{"compound": "Ga3PAsSb", "space_group": "P3m1, #156", "method": "PET-OMAD-S (machine-learned potential)", "cell volume V [Å³]": 141.6, "number of atoms in the cell": 6, "volume per atom [Å³]": 23.61}
{"compound": "MoCu3Te4", "space_group": "P-43m", "method": "DFT-PBEsol", "cell volume V [Å³]": 191.9, "number of atoms in the cell": 8, "volume per atom [Å³]": 23.98}
{"compound": "KTlI2 (potassium thallium iodide)", "space_group": "R3m, #160", "method": "SG4", "cell volume V (hexagonal axes) [Å³]": 516.8, "number of atoms in the cell": 12}
{"compound": "BaCa2Sb2 (barium calcium antimonide)", "space_group": "P-3m1, #164", "method": "DFT (LDA)", "cell volume V [Å³]": 181.2, "number of formula units Z": 1, "volume per atom [Å³]": 36.23}
{"compound": "Hf3TiO8 (hafnium titanium oxide)", "space_group": "Amm2, #38", "method": "PET-OMat-S (machine-learned potential)", "cell volume V [Å³]": 264.5, "number of formula units Z": 2}
{"compound": "Fr2BaSrF6 (francium barium strontium fluoride)", "space_group": "Fm-3m, #225", "method": "DFT-r2SCAN", "cell volume V [Å³]": 956.5, "number of atoms in the cell": 40}
{"compound": "FeZn13 intermetallic", "space_group": "C2/m, #12", "method": "PET-OMAD-S (machine-learned potential)", "cell volume V (28 atoms) [Å³]": 384.7}
{"compound": "Cu3NbSe2S2", "space_group": "Cmm2, #35", "method": "r²SCAN+rVV10", "cell volume V [Å³]": 337.3, "number of atoms in the cell": 16, "volume per atom [Å³]": 21.08}
{"compound": "Ag2ZrCl6", "space_group": "R-3", "method": "HSE06+D3(BJ)", "cell volume V (hexagonal axes, Z = 3) [Å³]": 645.6}
{"compound": "La3BeInS7 (lanthanum beryllium indium sulfide)", "space_group": "P6_3, #173", "method": "DFT-r2SCAN", "cell volume V (Z = 2) [Å³]": 559.9}
{"compound": "Cd2HgSeS2", "space_group": "Imm2, #44", "method": "Stillinger-Weber (force field)", "cell volume V (12 atoms) [Å³]": 310.6}
{"compound": "Sc2Al2As3N", "space_group": "I4/mmm, #139", "method": "DFT-PBEsol", "cell volume V [Å³]": 275.3, "number of atoms in the cell": 16, "volume per atom [Å³]": 17.21}
{"compound": "NaInAs (sodium indium arsenide)", "space_group": "C2/m, #12", "method": "DFT-PBEsol", "cell volume V [Å³]": 296.6, "number of formula units Z": 4}
{"compound": "GeF2", "space_group": "P212121", "method": "r²SCAN+rVV10", "cell volume V (Z = 4) [Å³]": 182.9, "volume per atom [Å³]": 15.24}
{"compound": "NaCrF6 (sodium chromium fluoride)", "space_group": "Fm-3m, #225", "method": "PET-OMat-S (machine-learned potential)", "cell volume V (Z = 4) [Å³]": 559.5, "volume per atom [Å³]": 17.49}
{"compound": "Ta2Ti2Si3Ge", "space_group": "Pm, #6", "method": "DFT-PBEsol", "cell volume V [Å³]": 123.1, "number of atoms in the cell": 8}